Computed values

Ta$_{4}$Rh intermetallic (I4/m, tetragonal) by rev-vdW-DF2 -> unit-cell volume 170.7 Å³, number of formula units Z 2
Li$_{3}$Ge (lithium germanide) (Fm$\bar{3}$m, cubic) by PET-MAD-S 1.6 (machine-learned potential) -> unit-cell volume 237.2 Å³, number of atoms in the cell 16, volume per atom 14.83 Å³
PdCo$_{3}$Si$_{4}$ (palladium cobalt silicide) (Pm, monoclinic) by GFN1-xTB (tight binding) -> unit-cell volume (Z = 1) 105.7 Å³, volume per atom 13.21 Å³
Cd$_{2}$SeTe (P3m1, trigonal) by DFT (PBE) -> unit-cell volume 132.0 Å³, number of formula units Z 1